{"compound": "Se in place of Ge at the interface of NiGe(212) on Ge(001)", "system": "1.55×10¹⁴ per cm²", "method": "r2SCAN meta-GGA", "remark": "the Fermi level reaches a band edge; an idealized interface; this method failed its lab check", "ΔSBH for electrons (doped − undoped) [eV]": -0.19}
{"compound": "substitutional Sb on the Si site at the Sc3Si5(11-20)/Si(001) interface", "system": "sheet concentration of 1.12×10¹⁴ atoms/cm²", "method": "r2SCAN meta-GGA", "remark": "the Fermi level reaches a band edge; an idealized interface; this method failed its lab check", "ΔSBH for electrons (doped − undoped) [eV]": -0.03}
{"compound": "In replacing Si at the interface between C49-TiSi2(021) and Si(110)", "system": "sheet concentration of 0.6×10¹⁴ atoms/cm²", "method": "r2SCAN meta-GGA", "remark": "an idealized interface; this method failed its lab check", "ΔSBH for electrons (doped − undoped) [eV]": -0.04}